First-principles data

We ran r2SCAN, against HSE06's band edges on As on S's site in SnS2 (Fd-3m) and found that its peak of the defect's emission is 0.42 eV and its defect's classical barrier to capture is 0.11 eV.